DFT results

| Formula | Symmetry | Functional | Unit cell volume (28 atoms) [Å³] |
|---|---|---|---|
| KGe$_{2}$Te$_{4}$ | Cm | r²SCAN+rVV10 | 998.8 |